CdSSeZn (P2/m, #10) by PET-OMat-S (machine-learned potential) => E_f -0.42 eV per atom
As₂NaPb₂Rb (P3m1, #156) by r2SCAN+rVV10 => E_f -0.41 eV per atom
AuCa₂NZn (P2₁/m, #11) by r²SCAN => E_f -0.75 eV per atom
InSn2Te3 (P-3m1) by r2SCAN+rVV10 => E_f -0.31 eV per atom
Ge₂La₆SbSe₃ (C2/m, #12) by r2SCAN+rVV10 => E_f -1.76 eV per atom
Nb₄Pt₃Rh (P4/mmm, #123) by rev-vdW-DF2 (remark: doubtful: it includes the strain energy of another functional's geometry) => E_f -0.63 eV per atom
InAl3O6 (Pna21) by r²SCAN => E_f -2.90 eV per atom
MnMoTi₃ (Cmcm, #63) by r²SCAN => E_f -0.07 eV per atom
Al₂NiRh (Fm3̄m, #225) by r²SCAN => E_f -0.86 eV per atom
Al₈Cr₅ (R3m, #160) by r²SCAN => E_f -0.05 eV per atom [lab value: formation enthalpy = -197 kJ/mol (γ2)]
Li₂ReS₃ (R3̄c, #167) by PET-OMat-S (machine-learned potential) => E_f -0.71 eV per atom
lanthanum lutetium oxide (P2/c, #13), 2 + 2 superlattice by MACE-MPA-0 (machine-learned potential) => E_f -3.66 eV per atom
Sr4BaS5 (I4/m) by MS-PBEl (remark: doubtful: it includes the strain energy of another functional's geometry) => E_f -2.20 eV per atom
rhodium triarsenide (Im3̄, #204) by optB86b-vdW => E_f -0.41 eV per atom
Zn3(PO4)2·H2O (P21/c) by r²SCAN => E_f -1.94 eV per atom [lab value: Zn3(PO4)2(H2O)1 (phase not stated): formation enthalpy = -3211.7 kJ/mol (298 K)]
HfRhSn (Pnma) by HSE06 => E_f -0.77 eV per atom
I₁₂MgMn₅ (C2/m, #12) by r2SCAN+U+rVV10 => E_f -0.91 eV per atom
CaO₄Sc₇ (R3m, #160) by r²SCAN => E_f -2.00 eV per atom
AgCa₂In (Pmma, #51) by r²SCAN => E_f -0.43 eV per atom
BiF₇Pb (P2₁, #4) by r²SCAN => E_f -2.32 eV per atom
La2SnSe (I41/amd) by r2SCAN+rVV10 => E_f -1.61 eV per atom
CaCdSe₂ (P3m1, #156) by r²SCAN => E_f -1.43 eV per atom
Co₃Ge₂Zn₂ (R3̄m, #166) by r²SCAN => E_f -0.02 eV per atom
BiCuIn (P6₃mc, #186) by GGA-PBEsol => E_f 0.11 eV per atom
Fe₃Pt (P4/mmm, #123) by GGA-PBEsol => E_f -0.05 eV per atom
In₂S₅₁Sn₂₅ (P3, #143) by HSE06+D3 => E_f -0.49 eV per atom
InIr₃S₆ (Pc, #7), no spin by r2SCAN+rVV10 => E_f -0.52 eV per atom
Al₇Cu₁₆Ho₆ (Fm3̄m, #225) by r²SCAN => E_f -0.41 eV per atom
AlHfN (P4/nmm, #129) by r2SCAN+rVV10 => E_f -1.14 eV per atom
B₄Ir₂Ta (Immm, #71) by GGA-PBEsol => E_f -0.42 eV per atom
InScTe₂ (P3̄m1, #164) by RPA@r2SCAN => E_f -0.96 eV per atom
Al₂Ga₂N₃P (Cmm2, #35) by PET-OMat-S (machine-learned potential) => E_f -0.64 eV per atom